| crystal | space group | case | functional | result | experiment |
|---|---|---|---|---|---|
| NbPt | Pmma | -1.6% uniaxial strain along [001] | DFT-PBEsol | volume 16 Å³ per atom | - |
| TiSrP2O8 | P-3m1 | - | hybrid DFT (HSE06) | density 3.425 g/cm³; mean distance to the nearest neighbour 1.656 Å; lattice constant a 5.113 Å; lattice constant c 6.969 Å; mean distance from the Ti site to its 6 nearest neighbours 1.920 Å | TiSrP2O8 (C2/c): density 3.492 g/cm³ (single crystal, 298 K, X-ray density, single-crystal X-ray diffraction) |